First-principles data

Calculations on Zr4CSb2N [P-3m1] with r2SCAN yield a computed bandgap energy of 0.00 eV.